| crystal | symmetry | theory | result |
|---|---|---|---|
| rhombohedral Sr₂Pt₆BP | R3̄m, #166 | DFT (r2SCAN) | Pt 5d orbital occupancy per atom 9.0; normalized first moment of the occupied Pt 5d projected density of states about EF -3.56 eV; B 2p orbital occupancy per atom 2.8; normalized first moment of the occupied B 2p projected density of states about EF -4.95 eV; P 3p orbital occupancy per atom 3.7; normalized first moment of the occupied P 3p projected density of states about EF -5.37 eV |
| trigonal Na₂SnBr₆ | P3̄1m, #162 | r2SCAN+rVV10 | Sn 5s orbital occupancy per atom 1.2; mean energy of the filled tin 5s states measured from the valence band edge -7.06 eV; Sn 5p orbital occupancy per atom 1.9; Br 4p orbital occupancy per atom 5.4; mean energy of the filled bromine 4p states measured from the valence band edge -1.14 eV |
| TiNbPt6 | P4/mmm | DFT (r2SCAN) | Ti 3d orbital occupancy per atom 2.7; normalized first moment of the occupied Ti 3d projected density of states about EF -3.42 eV; Nb 4d orbital occupancy per atom 4.1; normalized first moment of the occupied Nb 4d projected density of states about EF -4.18 eV; Pt 5d orbital occupancy per atom 8.9; normalized first moment of the occupied Pt 5d projected density of states about EF -4.35 eV |
| orthorhombic Sr₃Pd₂Al₃ | Pnma, #62 | DFT (r2SCAN) | Pd 4d orbital occupancy per atom 9.4; normalized first moment of the occupied Pd 4d projected density of states about EF -3.42 eV; Al 3p orbital occupancy per atom 2.5; normalized first moment of the occupied Al 3p projected density of states about EF -1.86 eV |
| RaGd2PdO5 | P4/mbm | DFT (r2SCAN) | Gd 5d orbital occupancy per atom 1.2; mean energy of the filled gadolinium 5d states measured from the valence band edge -2.89 eV; Gd 4f orbital occupancy per atom 7.1; mean energy of the filled gadolinium 4f states measured from the valence band edge -3.02 eV; Pd 4d orbital occupancy per atom 8.6; mean energy of the filled palladium 4d states measured from the valence band edge -2.35 eV |
| monoclinic Na₃Cu₂O₄ | P2₁/c, #14 | DFT (r2SCAN) | Cu 3d orbital occupancy per atom 9.1; mean energy of the filled copper 3d states measured from the valence band edge -3.34 eV; O 2p orbital occupancy per atom 5.2; mean energy of the filled oxygen 2p states measured from the valence band edge -3.32 eV |
| SrGe(BO3)2 | R-3 | DFT (r2SCAN) | Ge 4s orbital occupancy per atom 0.6; mean energy of the filled germanium 4s states measured from the valence band edge -8.38 eV; Ge 4p orbital occupancy per atom 1.0; mean energy of the filled germanium 4p states measured from the valence band edge -5.35 eV; B 2p orbital occupancy per atom 1.0; mean energy of the filled boron 2p states measured from the valence band edge -4.21 eV |
| orthorhombic Zr₂VCo₂ | Immm, #71 | DFT (r2SCAN) | Zr 4d orbital occupancy per atom 3.1; normalized first moment of the occupied Zr 4d projected density of states about EF -2.07 eV; V 3d orbital occupancy per atom 4.0; normalized first moment of the occupied V 3d projected density of states about EF -1.98 eV; Co 3d orbital occupancy per atom 7.9; normalized first moment of the occupied Co 3d projected density of states about EF -2.24 eV |
| monoclinic tetraphosphorus octaoxide | C2/c, #15 | r2SCAN+rVV10 | P 3p orbital occupancy per atom 1.5; mean energy of the filled phosphorus 3p states measured from the valence band edge -5.11 eV; O 2p orbital occupancy per atom 4.9; mean energy of the filled oxygen 2p states measured from the valence band edge -4.20 eV |
| Ba2ZnGe2O7 | P-421m | DFT (r2SCAN) | Ba 5p orbital occupancy per atom 5.9; mean energy of the filled barium 5p states measured from the valence band edge -10.16 eV; Zn 3d orbital occupancy per atom 9.9; mean energy of the filled zinc 3d states measured from the valence band edge -3.69 eV; Ge 4s orbital occupancy per atom 0.5; mean energy of the filled germanium 4s states measured from the valence band edge -6.58 eV |
| triclinic InV₂O₆ | P1̄, #2 | r2SCAN+U | In 5s orbital occupancy per atom 0.5; mean energy of the filled indium 5s states measured from the valence band edge -6.55 eV; In 5p orbital occupancy per atom 0.6; mean energy of the filled indium 5p states measured from the valence band edge -5.12 eV; V 3d orbital occupancy per atom 2.9; mean energy of the filled vanadium 3d states measured from the valence band edge -4.57 eV |
| tetragonal La₂Ni₄PdSi₃ | P4̄m2, #115 | DFT (r2SCAN) | La 5d orbital occupancy per atom 2.3; normalized first moment of the occupied La 5d projected density of states about EF -2.88 eV; La 4f orbital occupancy per atom 0.2; normalized first moment of the occupied La 4f projected density of states about EF -1.97 eV; Ni 3d orbital occupancy per atom 8.9; normalized first moment of the occupied Ni 3d projected density of states about EF -2.02 eV |
| orthorhombic La₂Zn₂Ge₃ | Cmcm, #63 | DFT (r2SCAN) | La 5d orbital occupancy per atom 2.3; normalized first moment of the occupied La 5d projected density of states about EF -2.62 eV; La 4f orbital occupancy per atom 0.2; normalized first moment of the occupied La 4f projected density of states about EF -1.68 eV; Zn 3d orbital occupancy per atom 9.9; normalized first moment of the occupied Zn 3d projected density of states about EF -7.96 eV |
| Y2Zn5Ga3 | Ibam | DFT (r2SCAN) | Ga 4p orbital occupancy per atom 3.1; normalized first moment of the occupied Ga 4p projected density of states about EF -2.93 eV |
| tetragonal Sr₂MgRh₄Sb₃ | P4̄m2, #115 | DFT (r2SCAN) | Rh 4d orbital occupancy per atom 8.7; normalized first moment of the occupied Rh 4d projected density of states about EF -2.42 eV; Sb 5s orbital occupancy per atom 1.6; normalized first moment of the occupied Sb 5s projected density of states about EF -10.19 eV; Sb 5p orbital occupancy per atom 3.7; normalized first moment of the occupied Sb 5p projected density of states about EF -3.72 eV |
| monoclinic AgBSe₂ | C2/m, #12 | r2SCAN+rVV10 | Ag 4d orbital occupancy per atom 9.9; mean energy of the filled silver 4d states measured from the valence band edge -3.53 eV; B 2p orbital occupancy per atom 2.2; Se 4p orbital occupancy per atom 4.4; mean energy of the filled selenium 4p states measured from the valence band edge -3.45 eV |
| monoclinic LiAgV₂O₄F₄ | P2/c, #13 | DFT (r2SCAN) | Ag 4d orbital occupancy per atom 9.8; mean energy of the filled silver 4d states measured from the valence band edge -1.29 eV; V 3d orbital occupancy per atom 2.8; mean energy of the filled vanadium 3d states measured from the valence band edge -4.26 eV; O 2p orbital occupancy per atom 4.7; mean energy of the filled oxygen 2p states measured from the valence band edge -3.40 eV |
| monoclinic CaMgZn | P2₁/c, #14 | DFT (r2SCAN) | Zn 3d orbital occupancy per atom 10; normalized first moment of the occupied Zn 3d projected density of states about EF -7.37 eV |
| V2Al3 | P4/m | DFT (r2SCAN) | V 3d orbital occupancy per atom 4.1; normalized first moment of the occupied V 3d projected density of states about EF -1.73 eV; Al 3p orbital occupancy per atom 2.3; normalized first moment of the occupied Al 3p projected density of states about EF -3.93 eV |
| monoclinic Sr₂Pd₆GeSb | C2/m, #12 | DFT (r2SCAN) | Pd 4d orbital occupancy per atom 9.5; normalized first moment of the occupied Pd 4d projected density of states about EF -2.83 eV; Ge 4s orbital occupancy per atom 1.4; normalized first moment of the occupied Ge 4s projected density of states about EF -9.26 eV; Ge 4p orbital occupancy per atom 3.0; normalized first moment of the occupied Ge 4p projected density of states about EF -3.24 eV |
| monoclinic K₂CuF₈ | C2/m, #12 | DFT (r2SCAN) | K 3p orbital occupancy per atom 6.0; mean energy of the filled potassium 3p states measured from the valence band edge -9.95 eV; Cu 3d orbital occupancy per atom 8.6; mean energy of the filled copper 3d states measured from the valence band edge -4.11 eV; F 2p orbital occupancy per atom 5.4; mean energy of the filled fluorine 2p states measured from the valence band edge -2.38 eV |
| hexagonal Ti₅CuSn₃ | P6₃/mcm, #193 | DFT (r2SCAN) | Sn 5p orbital occupancy per atom 3.2; normalized first moment of the occupied Sn 5p projected density of states about EF -2.92 eV |
| Sc3FeGa3Ge2 | P-62m | DFT (r2SCAN) | Sc 3d orbital occupancy per atom 1.9; normalized first moment of the occupied Sc 3d projected density of states about EF -2.13 eV; Fe 3d orbital occupancy per atom 6.9; normalized first moment of the occupied Fe 3d projected density of states about EF -1.61 eV; Ga 4s orbital occupancy per atom 1.1; normalized first moment of the occupied Ga 4s projected density of states about EF -6.96 eV |
| Sc4Mg5Hf | P4/mmm | DFT (r2SCAN) | Sc 3d orbital occupancy per atom 2.1; normalized first moment of the occupied Sc 3d projected density of states about EF -0.92 eV; Hf 5d orbital occupancy per atom 3.6; normalized first moment of the occupied Hf 5d projected density of states about EF -1.27 eV |